DFT results

When NiTa2O6 [P42/mnm] is calculated with DFT (r2SCAN), the bulk modulus is 210 GPa.
We ran DFT (r2SCAN) on hexagonal RbNa2 [P63/mmc] and found that its bulk modulus is 5 GPa.
When FeAu2InO6 [C2/c] is calculated with r²SCAN+U, the bulk modulus is 171 GPa.
We ran r²SCAN+rVV10 on monoclinic In2GaF5 [C2/c] and found that its bulk modulus is 21 GPa.
When HfZr2Ti3Sn3 [Amm2] is calculated with MACE-MPA-0 (machine-learned potential), the bulk modulus is 114 GPa.
When tetragonal PrFeGe3 [I4mm] is calculated with DFT (r2SCAN), the bulk modulus is 86 GPa.
When Ti3Co5 [P4/mmm] is calculated with DFT (r2SCAN), the bulk modulus is 165 GPa.
When orthorhombic Ac4Mn3AlSi4B12 [C222] is calculated with DFT (r2SCAN), the bulk modulus is 120 GPa.